Calculated properties

r2SCAN shifted to the HSE06 gap gives YAgF$_4$ (space group No. 65) an onset of direct absorption at 1 per μm of 5.36 eV, a theoretical onset above band gap of 1.05 eV, an onset of direct absorption at 10 per μm of 7.73 eV, a direct absorption at 589 nm of 0.00 per μm and an efficiency of an ideal solar cell 0.5 μm thick by direct absorption of 0.0 %.
r2SCAN shifted to the HSE06 gap predicts that HgZnPdF6 (space group P-31c) has an onset of direct absorption at 1 per μm of 3.71 eV, a theoretical onset above band gap of 0.54 eV, an onset of direct absorption at 10 per μm of 4.88 eV, a direct absorption at 589 nm of 0.00 per μm and an efficiency of an ideal solar cell 0.5 μm thick by direct absorption of 0.8 %.
r2SCAN shifted to the HSE06 gap gives Li$_2$(OH)At (space group No. 62) an onset of direct absorption at 1 per μm of 4.39 eV, a theoretical onset above band gap of 0.06 eV, an onset of direct absorption at 10 per μm of 5.06 eV, a direct absorption at 589 nm of 0.00 per μm and an efficiency of an ideal solar cell 0.5 μm thick by direct absorption of 0.0 %.
r2SCAN shifted to the HSE06 gap predicts that Sr$_3$Hf$_2$O$_7$ (space group No. 68) has an onset of direct absorption at 1 per μm of 5.79 eV, a theoretical onset above band gap of 0.09 eV, an onset of direct absorption at 10 per μm of 6.14 eV, a direct absorption at 589 nm of 0.00 per μm and an efficiency of an ideal solar cell 0.5 μm thick by direct absorption of 0.0 %.
r2SCAN+rVV10 shifted to the HSE06 gap gives C$_{11}$H$_9$BrCl$_2$O$_2$ (space group No. 2) an onset of direct absorption at 1 per μm of 3.56 eV, a theoretical onset above band gap of 0.03 eV, an onset of direct absorption at 10 per μm of 3.56 eV, a direct absorption at 589 nm of 0.00 per μm and an efficiency of an ideal solar cell 0.5 μm thick by direct absorption of 1.0 %.
r2SCAN shifted to the HSE06 gap gives Li$_4$GdBiO$_6$ (space group No. 5) an onset of direct absorption at 1 per μm of 3.51 eV, a theoretical onset above band gap of 0.24 eV, an onset of direct absorption at 10 per μm of 4.06 eV, a direct absorption at 589 nm of 0.00 per μm and an efficiency of an ideal solar cell 0.5 μm thick by direct absorption of 1.2 %.
r2SCAN+U+rVV10 shifted to the HSE06 gap predicts that Mn$_2$BrF$_3$ (space group No. 164) has an onset of direct absorption at 1 per μm of 5.29 eV, a theoretical onset above band gap of 0.98 eV, an onset of direct absorption at 10 per μm of 6.67 eV, a direct absorption at 589 nm of 0.00 per μm and an efficiency of an ideal solar cell 0.5 μm thick by direct absorption of 0.0 %.
r2SCAN shifted to the HSE06 gap predicts that wulfenite (PbMoO4) (space group I41/a) has an onset of direct absorption at 1 per μm of 3.89 eV, a theoretical onset above band gap of 0.14 eV, an onset of direct absorption at 10 per μm of 3.90 eV, a direct absorption at 589 nm of 0.00 per μm and an efficiency of an ideal solar cell 0.5 μm thick by direct absorption of 0.1 %.